Calculated properties

We ran DFT-r2SCAN on La$_{4}$Li$_{8}$Nb$_{7}$O$_{28}$Ti [No. 6] and found that its atomic volume is 11.8 A^3/atom.